First-principles data

MnInCr₄S₈ (111) surface (space group No. 216), Mn-terminated, with 3 S beneath and, on the other side, Cr-terminated, with In beneath by r2SCAN -> average surface energy of the two slab faces 0.81 J/m2, mean tensile surface stress τ (in-plane average) 0.9 N/m
SrRu₄P₃ (space group No. 123) by r2SCAN -> Ru 4d electron count per atom (filled states) 7.5, centre of gravity of the occupied Ru 4d states with respect to the Fermi energy -2.66 eV, P 3p electron count per atom (filled states) 3.5, centre of gravity of the occupied P 3p states with respect to the Fermi energy -4.78 eV
ordered Mg₀.₅Cd₀.₅Te (space group No. 122), conduction-band electrons by HSE06 with spin–orbit coupling -> maximum S²σ/τ at 300 K 1.6 ×10¹⁰ W/(m K² s), maximum S²σ/τ at 600 K 4.3 ×10¹⁰ W/(m K² s), maximum S²σ/τ at 900 K 7.6 ×10¹⁰ W/(m K² s)
Ag₃Ni₃PdO₈ (space group No. 12) by r2SCAN+U -> magnetic moment at the Pd site -0.03 Bohr magnetons
AgBSe₂ (space group No. 33) by r2SCAN -> magnetic moment 0.00 μB/atom
ScTi₃ (space group No. 63) by r2SCAN -> G 52.2 GPa, elastic modulus (E) 133 GPa, Poisson coefficient 0.27, crystallographic density Dx 4.16 g/cc, inverse volume compressibility 96.6 GPa, universal elastic anisotropy (AU) 0.03
NbCrPt5 (space group Cm) by r2SCAN -> maximum atomic magnetic moment μ_max 3.09 Bohr magnetons, net magnetization 0.00 T, unsigned degree of spin polarisation at EF 0.00 %, ferromagnetic stabilization energy relative to the lowest competing magnetic order -54 meV per magnetic atom
TiO₂(112) [I4₁/amd]/tetragonal SrWO₄(001) stack by r2SCAN+rVV10 -> interface separation energy 1.33 J/m2, minimum distance across the interface d_min 2.20 Å, interface dipole potential 1.26 eV
LaIr₂PdAl₄ (space group No. 166) by r2SCAN -> asymmetry parameter η of the La EFG tensor 0.00, EFG Vzz (Pd) 0.94 ×10²¹ V/m², asymmetry parameter η of the Pd EFG tensor 0.00
cubic Si(110) with a tetragonal CuGaS₂(110) overlayer by r2SCAN+rVV10 with HSE06 band edges -> barrier height for holes going from CuGaS₂ to Si -0.696 eV, barrier height for electrons going from Si to CuGaS₂ 0.372 eV
wurtzite AlN by r2SCAN -> nearest-neighbour bond length d(Al–N) 1.89 Å
amorphous Hf₂Si₂N₂O₅, Agᵢ defect, site average by r2SCAN (remark: the same calculation in HSE06 failed its lab check in oxides; a learned potential made the glass) -> trap level Et − Ev (1+/2+) 0.05 eV, trap level Et − Ev (0/1+) 2.66 eV, trap level Et − Ev (1−/0) 2.65 eV, trap level Et − Ev (1−/1+) 2.65 eV